compound, space group, functional, result
Y4C7, P21/c, r2SCAN, ∂Eg/∂p -11.7 meV/GPa; calculated slope of Eg versus the natural logarithm of volume 1.38 eV; calculated volume deformation potential of the minimum direct band gap 1.42 eV; bulk modulus (K) 117 GPa
rhombohedral TcOs3In4O14, R-3m, r2SCAN, enthalpy of formation -1.45 eV atom⁻¹
tetragonal PtMnSr2O6, I4/m, r2SCAN+U, ρ 7.31 g cm⁻³
rhombohedral Mg2STe, R3m, r2SCAN, low-frequency dielectric constant 7.2